DFT results

monoclinic HfO2 in P21/c, Ta on Hf's site next to Y on Hf's site by HSE06 -> E_b (E_F at midgap, > 0 is attractive) 0.31 eV, E_b (E_F at the CBM, > 0 is attractive) -0.13 eV, E_b (neutral defects, > 0 is attractive) 4.39 eV
alpha-Al2O3 in R-3c, no. 167, complex of substitutional Zr on the Al site and substitutional Si on the Al site by HSE06 -> E_b (E_F at the VBM, > 0 is attractive) -0.35 eV, E_b (E_F at midgap, > 0 is attractive) -0.35 eV, E_b (neutral defects, > 0 is attractive) 2.64 eV
4H-SiC in P63mc, no. 186, complex of an O interstitial defect and a C antisite on the Si site by HSE06 (remark: C_Si–O_i(+1) can rearrange into a lower defect; C_Si–O_i can rearrange into a lower defect) -> E_b ((C_Si–O_i)^{1+} from C_Si^{0} + O_i^{1+}, > 0 is attractive) 1.68 eV
wurtzite GaN in P63mc, As on N's site next to interstitial Ga by HSE06 -> E_b (E_F at the VBM, > 0 is attractive) 0.32 eV, E_b (E_F at midgap, > 0 is attractive) 0.72 eV, E_b (E_F at the CBM, > 0 is attractive) 0.72 eV, E_b (neutral defects, > 0 is attractive) 0.72 eV
c-In2O3, complex of an In monovacancy and substitutional Zn on the In site by HSE06 -> E_b ((Zn_In–V_In)^{1-} from Zn_In^{1-} + V_In^{0}, > 0 is attractive) 0.50 eV
beta-Si3N4 in P63/m, no. 176, complex of a Si antisite on the N site and substitutional Ge on the Si site by HSE06 (remark: Ge_Si–Si_N can rearrange into a lower defect) -> E_b (E_F at the VBM, > 0 is attractive) 3.03 eV, E_b (E_F at midgap, > 0 is attractive) 1.72 eV
hexagonal La2O3 in P-3m1, no. 164, complex of a H interstitial defect and substitutional N on the O site by HSE06 (remark: N_O–H_i(+5) may not be converged; N_O(+4) may not be converged) -> E_b ((N_O–H_i)^{5+} from N_O^{4+} + H_i^{1+}, > 0 is attractive) -0.29 eV
hafnon (HfSiO4), complex of a Si antisite on the Hf site and a Si antisite on the Hf site by HSE06 (remark: the host may rearrange around Si_Hf(+2)) -> E_b ((Si_Hf–Si_Hf)^{3+} from Si_Hf^{1+} + Si_Hf^{2+}, > 0 is attractive) 1.66 eV
AlN, complex of substitutional Mg on the Al site and substitutional Ge on the Al site by HSE06 -> E_b ((Ge_Al–Mg_Al)^{1+} from Ge_Al^{1+} + Mg_Al^{0}, > 0 is attractive) 0.13 eV, E_b ((Ge_Al–Mg_Al)^{0} from Ge_Al^{1+} + Mg_Al^{1-}, > 0 is attractive) 0.59 eV, E_b ((Ge_Al–Mg_Al)^{2-} from Ge_Al^{1-} + Mg_Al^{1-}, > 0 is attractive) -0.28 eV
Si, complex of Zn on a lattice site and Sb on a lattice site by r2SCAN -> E_b ((Sb_Si–Zn_Si)^{0} from Sb_Si^{1+} + Zn_Si^{1-}, > 0 is attractive) 0.88 eV, E_b ((Sb_Si–Zn_Si)^{1-} from Sb_Si^{1+} + Zn_Si^{2-}, > 0 is attractive) 1.17 eV
cubic Y2O3 in Ia-3, no. 206, complex of an Y monovacancy and substitutional Ca on the Y site by r2SCAN (remark: the host may rearrange around Ca_Y–v_Y(-1)) -> E_b ((Ca_Y–V_Y)^{1-} from Ca_Y^{1-} + V_Y^{0}, > 0 is attractive) 0.33 eV
ordered Hf0.5Zr0.5O2 in Pc, no. 7, complex of substitutional La on the Zr site and substitutional Al on the Hf site, alloy with ordered site occupancy by r2SCAN (remark: Al_Hf–La_Zr(0) can rearrange into a lower defect; the host may rearrange around Al_Hf–La_Zr(0); Al_Hf–La_Zr can rearrange into a lower defect) -> E_b ((Al_Hf–La_Zr)^{0} from Al_Hf^{0} + La_Zr^{0}, > 0 is attractive) 1.06 eV
wurtzite BeO in P63mc, F on O's site next to F on O's site by r2SCAN (remark: F_O–F_O(-4) may not be converged; the host may rearrange around F_O–F_O(-4); some electrons of F_O(-3) may be the host's own) -> E_b ((F_O–F_O)^{4-} from F_O^{3-} + F_O^{1-}, > 0 is attractive) 1.31 eV
cubic C in Fd-3m, no. 227, complex of Sn on a lattice site and As on a lattice site by HSE06 (remark: As_C–Sn_C(+1) may not be converged) -> E_b ((As_C–Sn_C)^{1+} from As_C^{1+} + Sn_C^{0}, > 0 is attractive) -2.90 eV
beta-Ga2O3, complex of a Ga monovacancy and substitutional Al on the Ga site by PBE0 (remark: Al_Ga–v_Ga(+1) can rearrange into a lower defect; Al_Ga–v_Ga can rearrange into a lower defect; v_Ga(+1) can rearrange into a lower defect; the host may rearrange around v_Ga(+1); v_Ga can rearrange into a lower defect) -> E_b ((Al_Ga–V_Ga)^{1+} from Al_Ga^{0} + V_Ga^{1+}, > 0 is attractive) -0.88 eV
ZnO, complex of substitutional Mg on the Zn site and substitutional Al on the Zn site by HSE06 -> E_b (E_F at the VBM, > 0 is attractive) 0.00 eV, E_b (E_F at midgap, > 0 is attractive) 0.00 eV, E_b (E_F at the CBM, > 0 is attractive) 0.00 eV, E_b (neutral defects, > 0 is attractive) 0.00 eV